Within r2SCAN+rVV10 with HSE06 band edges, Al on Si's site in Cd2GeSiAs4 in I-4 is found to have a (0/-) thermodynamic transition level above the valence band edge of 0.02 eV and a (0/-) thermodynamic transition level below the conduction band edge of 0.99 eV.

Ni3AlSi in C2/m, no. 12 was studied in DFT-r2SCAN, where its Vzz(Al) equals 0.44 ×10²¹ V/m², its ηQ(Al) equals 0.56, its absolute value of the nuclear quadrupole coupling constant of aluminum equals 1.56 MHz, its highest NQR transition frequency for Al equals 0.445 MHz, its Vzz(Si) equals 2.53 ×10²¹ V/m² and its ηQ(Si) equals 0.37.

Pd(SeO3)2 in P21/c was studied in DFT-r2SCAN, where its ω_max equals 806 cm⁻¹, its mean vibrational frequency equals 391 cm⁻¹, its equivalent Debye temperature for the first phonon frequency moment equals 749 K, its largest phonon DOS gap equals 129 cm⁻¹, its zero-point energy equals 72.6 meV per atom and its specific heat cv at 298 K equals 0.453 J/(g K).

PuBr2 in P-3m1, no. 164 was studied in r2SCAN+rVV10, where its bare Drude plasma energy equals 0.57 eV, its minimum unscreened ħω_p over polarizations equals 0.38 eV, its lowest plasmon frequency equals 12.23 eV, its fraction of incident sunlight absorbed by an opaque specimen equals 73 %, its visible light transmittance of a 10 nm film equals 87 % and its spectral extent of optical hyperbolicity equals 0.00 eV.